{"formula": "antiperovskite Ca3SnO", "sg": "Pm-3m", "xc": "MACE-MPA-0 (machine-learned potential)", "unit cell volume [Å³]": 115.5, "number of formula units Z": 1, "volume per atom [Å³]": 23.09}
{"formula": "Zn2VSe4", "sg": "I-4", "xc": "PBEsol", "unit cell volume (Z = 2) [Å³]": 324.6}
{"formula": "PdPb2", "sg": "I4/mcm", "xc": "r²SCAN+D3", "unit cell volume (12 atoms) [Å³]": 277.4, "volume per atom [Å³]": 23.12}
{"formula": "ScNbFe4", "sg": "F-43m", "xc": "HSE06", "unit cell volume (Z = 4) [Å³]": 357.6}
{"formula": "hexagonal close-packed platinum", "xc": "PBEsol", "unit cell volume [Å³]": 30.23, "number of atoms in the cell": 2, "volume per atom [Å³]": 15.11}
{"formula": "Co2WCl7", "sg": "P2/c", "xc": "r²SCAN+U", "unit cell volume [Å³]": 555.4, "number of atoms in the cell": 20}
{"formula": "spinel tin nitride", "xc": "PET-MAD-S 1.6+D3(BJ) (machine-learned potential)", "unit cell volume (Z = 8) [Å³]": 731.2}
{"formula": "SrBeNBr", "sg": "Cmce", "xc": "r2SCAN", "unit cell volume [Å³]": 596.2, "number of formula units Z": 8}
{"formula": "Ba4LaMg5", "sg": "P4/mmm", "xc": "r2SCAN", "unit cell volume (10 atoms) [Å³]": 396.6}
{"formula": "lead tetrafluoride", "sg": "I4/mmm", "xc": "PBE", "unit cell volume [Å³]": 171.3, "number of atoms in the cell": 10}
{"formula": "chalcopyrite copper indium diselenide", "sg": "I-42d", "xc": "MACE-MPA-0 (machine-learned potential)", "unit cell volume [Å³]": 406.9, "number of formula units Z": 4, "volume per atom [Å³]": 25.43}
{"formula": "HfZrRh2As2", "sg": "P-4m2", "xc": "revPBE0", "unit cell volume [Å³]": 111.1, "number of atoms in the cell": 6}
{"formula": "AgIn2", "sg": "Fm-3m", "xc": "PBEsol", "unit cell volume [Å³]": 283.0, "number of formula units Z": 4}
{"formula": "Hf2ZrTi3N6", "sg": "C2/m", "xc": "PET-OMat-S (machine-learned potential)", "unit cell volume [Å³]": 258.8, "number of atoms in the cell": 24}
{"formula": "In2PSb", "sg": "P21/m", "xc": "r2SCAN", "unit cell volume [Å³]": 194.3, "number of formula units Z": 2}
{"formula": "vanadium pentoxide", "sg": "Pnma", "xc": "HSE06+D3", "unit cell volume [Å³]": 334.9, "number of formula units Z": 4, "volume per atom [Å³]": 11.96}
{"formula": "CsCdGaCl6", "sg": "P312", "xc": "PBEsol", "unit cell volume (9 atoms) [Å³]": 281.7}
{"formula": "AlB2-type calcium disilicide", "xc": "r2SCAN", "unit cell volume [Å³]": 61.11, "number of formula units Z": 1}
{"formula": "SnSiF6", "sg": "C2/c", "xc": "r2SCAN", "unit cell volume [Å³]": 408.6, "number of formula units Z": 4, "volume per atom [Å³]": 12.77}
{"formula": "Rb2NbO2(AsO4)", "sg": "C2221", "xc": "r2SCAN", "unit cell volume (Z = 4) [Å³]": 708.8}
{"formula": "HfZr5N5", "sg": "C2/m", "xc": "PBEsol", "unit cell volume (22 atoms) [Å³]": 281.7}
{"formula": "NaRhTe2", "sg": "R-3m", "xc": "r2SCAN", "unit cell volume (hexagonal axes) [Å³]": 304.3, "number of formula units Z": 3, "volume per atom [Å³]": 25.36}
{"formula": "InSn2Sb", "sg": "I-42d", "xc": "r²SCAN+rVV10", "unit cell volume (16 atoms) [Å³]": 563.5}
{"formula": "HfVCN", "sg": "P4/nmm", "xc": "r2SCAN", "unit cell volume [Å³]": 84.72, "number of formula units Z": 2}
{"formula": "Ga4Se3S", "sg": "Pm", "xc": "vdW-DF-cx", "unit cell volume [Å³]": 189.8, "number of atoms in the cell": 8}
{"formula": "MgZn2As2", "sg": "P-3m1", "xc": "r2SCAN", "unit cell volume [Å³]": 94.85, "number of formula units Z": 1}
{"formula": "Ga2SeS", "sg": "R3m", "xc": "PBE+D3(BJ)", "unit cell volume (hexagonal axes) [Å³]": 275.1, "number of atoms in the cell": 12}
{"formula": "RuNiGe2", "sg": "Pmn21", "xc": "MACE-MPA-0 (machine-learned potential)", "unit cell volume [Å³]": 116.2, "number of formula units Z": 2}
{"formula": "buetschliite (K2Ca(CO3)2)", "xc": "vdW-DF-cx", "unit cell volume (hexagonal axes, Z = 3) [Å³]": 450.8}
{"formula": "Cs4Ni3O7", "sg": "C2", "xc": "r²SCAN+U", "unit cell volume (28 atoms) [Å³]": 561.4}
{"formula": "ω-niobium", "xc": "GFN1-xTB (tight binding)", "unit cell volume (3 atoms) [Å³]": 59.33}
{"formula": "InGa3Al2N6", "sg": "P3m1", "xc": "PET-OMAD-S (machine-learned potential)", "unit cell volume [Å³]": 140.7, "number of formula units Z": 1, "volume per atom [Å³]": 11.72}